{"formula": "RhPt3", "sg": "Pm-3m, No. 221", "xc": "r2SCAN", "remark": "metallic, and in good metals electrons carry most of the heat", "κel at 300 K from the Wiedemann–Franz relation [W/m-K]": 70, "B/G": 2.82, "longitudinal sound velocity vL [km s⁻¹]": 4.29, "vt [km s⁻¹]": 2.10, "average elastic wave velocity vm [km s⁻¹]": 2.36, "Debye temperature θD [K]": 285, "κ_min [W/m-K]": 0.78}
{"formula": "W3Al2Si4", "sg": "C2, No. 5", "xc": "r2SCAN", "remark": "metallic, and in good metals electrons carry most of the heat", "κel at 300 K from the Wiedemann–Franz relation [W/m-K]": 15, "B/G": 1.38, "longitudinal sound velocity vL [km s⁻¹]": 6.66, "vt [km s⁻¹]": 4.04, "average elastic wave velocity vm [km s⁻¹]": 4.46, "Debye temperature θD [K]": 553, "κ_min [W/m-K]": 1.4}